Q: What does r2SCAN give for a dilute Sn impurity in B2 FeCo (Pm-3m) (remark: it replaces Fe; with a chemical potential of -0.43 eV for the replaced atom)?
A: The solution energy relative to the elemental solute is 0.66 eV.

Task: estimate the r2SCAN result for a dilute Al solute in MoRu3 (P-6m2) (remark: it replaces Ru; with a chemical potential of -0.04 eV for the replaced atom).
Answer: solution energy relative to the elemental solute -1.00 eV

Task: estimate the r2SCAN result for a dilute Ca impurity in Co-Pd compound CoPd (Cmcm) (remark: it replaces Co; with a chemical potential of 0.0 eV for the replaced atom).
Answer: solution energy relative to the elemental solute 0.01 eV

Task: estimate the r2SCAN result for a dilute Al impurity in NiAs-type PtBi (remark: it replaces Bi; with a chemical potential of -0.56 eV for the replaced atom).
Answer: solution energy relative to the elemental solute -1.42 eV

Q: What does r2SCAN give for a dilute Ir impurity in B31 NiSi (remark: it replaces Ni; with a chemical potential of -0.85 eV for the replaced atom)?
A: The solution energy relative to the elemental solute is -1.41 eV.

Q: What does r2SCAN give for a dilute Sn impurity in Y-Ni-Al compound YNi2Al3 (P6/mmm) (remark: it replaces Al; with a chemical potential of -0.92 eV for the replaced atom)?
A: The solution energy relative to the elemental solute is -0.32 eV.

Task: estimate the r2SCAN result for a dilute Zn solute in L12 TiAl3 (Pm-3m) (remark: it replaces Al; with a chemical potential of -0.22 eV for the replaced atom).
Answer: solution energy relative to the elemental solute -0.35 eV

Task: estimate the r2SCAN result for a dilute Sb impurity in hcp Ti (remark: it replaces Ti).
Answer: solution energy relative to the elemental solute -1.35 eV, enthalpy of solution at saturation 0.42 eV, ΔV on adding the solute 2.5 Å³ per solute atom and vacancy–solute binding energy at the most strongly binding neighbor site 0.31 eV

Q: What does r2SCAN give for a dilute Cr impurity in Sc-Co-Ga compound Sc3CoGa5 (P-62m) (remark: it replaces Co; with a chemical potential of -0.62 eV for the replaced atom)?
A: The solution energy relative to the elemental solute is 0.34 eV.

Task: estimate the r2SCAN result for a dilute Co solute in PbOsO3 (Fd-3m) (remark: it replaces Os; with a chemical potential of 0.0 eV for the replaced atom).
Answer: solution energy relative to the elemental solute -0.96 eV

Q: What does r2SCAN give for a dilute Au solute in NbP (I41md) (remark: it replaces Nb; with a chemical potential of -2.11 eV for the replaced atom)?
A: The solution energy relative to the elemental solute is 2.36 eV.

Task: estimate the r2SCAN result for a dilute Al solute in Nb2CS MAX phase (P63/mmc) (remark: it replaces S; with a chemical potential of -2.07 eV for the replaced atom).
Answer: solution energy relative to the elemental solute 0.69 eV